First-principles data

Formula	Symmetry	Functional	ΔHf [eV/atom]
orthorhombic Mg2Pt4Al3	Cmce, orthorhombic	r2SCAN meta-GGA	-0.95
orthorhombic Ca2Cu5Co4AuGe4O24	P222, orthorhombic	HSE06 hybrid DFT	-1.26
monoclinic CsNpRuS3	P2_1/m, monoclinic	r2SCAN+rVV10	-1.34
trigonal BaAcPd2P2	P-3m1, trigonal	r2SCAN meta-GGA	-1.26